| formula | symmetry | system | method | static refractive index in the independent-particle approximation | long-wavelength birefringence in the independent-particle approximation |
|---|---|---|---|---|---|
| Tm7P3S6 | P-31m | gap: HSE06, wavelength: 589, thickness: 500 | r2SCAN+rVV10 with independent particles and HSE06's gap, at long wavelengths | 2.81 | 0.124 |